DFT results

Q: What does r2SCAN give for NaCuHgGeSSe3 (P1)?
A: The cell volume V is 198.6 Å³ and the number of formula units Z is 1.

Q: What does rev-vdW-DF2 give for cupric selenide (P4/nmm)?
A: The unit cell volume (4 atoms) is 75.51 Å³ and the volume per atom is 18.88 Å³.

Q: What does PBEsol give for ε-tantalum(III) nitride (P-62m)?
A: The volume of the unit cell is 67.45 Å³, the number of formula units Z is 3 and the volume per atom is 11.24 Å³.

Q: What does PBE give for NbOF (R3m)?
A: The conventional cell volume (hexagonal axes) is 123.9 Å³ and the number of formula units Z is 3.

Task: estimate the LDA result for tetragonal lead titanium oxide (P4mm).
Answer: unit-cell volume 60.61 Å³, number of formula units Z 1 and volume per atom 12.12 Å³

Q: What does PBEsol give for Pb2GeSiO8 (P-4m2)?
A: The unit cell volume is 305.4 Å³, the number of formula units Z is 1 and the volume per atom is 25.45 Å³.

Q: What does r2SCAN give for Li2CuAl (F-43m)?
A: The unit cell volume (16 atoms) is 217.4 Å³ and the volume per atom is 13.59 Å³.

Q: What does r2SCAN give for Sr4PBr5 (C2/m)?
A: The volume of the conventional unit cell is 718.4 Å³ and the number of atoms in the cell is 20.

Q: What does r2SCAN give for La5V3O7Se6 (Pmmn)?
A: The unit-cell volume is 751.4 Å³ and the number of formula units Z is 2.

Q: What does r2SCAN give for W5AuBi (P3m1)?
A: The unit cell volume is 1447 Å³ and the number of formula units Z is 11.

Task: estimate the PBEsol result for tin(II) selenide (F-43m).
Answer: unit cell volume 294.9 Å³ and number of atoms in the cell 8

Task: estimate the r2SCAN+rVV10 result for K3Tm3US8 (R-3m).
Answer: conventional cell volume (hexagonal axes, Z = 3) 1193 Å³ and volume per atom 26.51 Å³

Q: What does MACE-MPA-0+D3(BJ) (machine-learned potential) give for lanthanum gallium oxide (Imma)?
A: The volume of the unit cell is 238.1 Å³ and the number of atoms in the cell is 20.

Q: What does PBEsol give for BaHf(BO3)2 (R-3c)?
A: The unit cell volume (hexagonal axes, 60 atoms) is 772.2 Å³.

Task: estimate the r2SCAN result for CsBaIrH6 (F-43m).
Answer: unit cell volume 587.9 Å³ and number of formula units Z 4

Q: What does r2SCAN give for Ag2S2O7 (P-1)?
A: The conventional cell volume (Z = 2) is 285.1 Å³.

Task: estimate the r2SCAN result for MgHfF6 (P-31c).
Answer: volume of the conventional unit cell (16 atoms) 209.7 Å³ and volume per atom 13.11 Å³

Task: estimate the r2SCAN+rVV10 result for Cs3VAs2 (C2/c).
Answer: unit cell volume (Z = 4) 912.7 Å³

Q: What does r2SCAN give for ZnRh2O4 (Fd-3m)?
A: The cell volume is 618.2 Å³ and the number of formula units Z is 8.

Task: estimate the PET-OMAD-S (machine-learned potential) result for NiCu2Al (P4/mmm).
Answer: cell volume V (4 atoms) 46.20 Å³ and volume per atom 11.55 Å³

Q: What does PBEsol give for K2AuCl4 (P4/mmm)?
A: The conventional cell volume is 202.1 Å³, the number of formula units Z is 1 and the volume per atom is 28.87 Å³.

Task: estimate the HSE06 result for K2Pt (Fm-3m).
Answer: cell volume 449.9 Å³ and number of atoms in the cell 12

Q: What does r2SCAN give for Co21B6Sb2 (Fm-3m)?
A: The volume of the unit cell (Z = 4) is 1158 Å³ and the volume per atom is 9.980 Å³.

Task: estimate the PET-OMAD-S (machine-learned potential) result for YInSi2O7 (C2).
Answer: unit cell volume (22 atoms) 274.1 Å³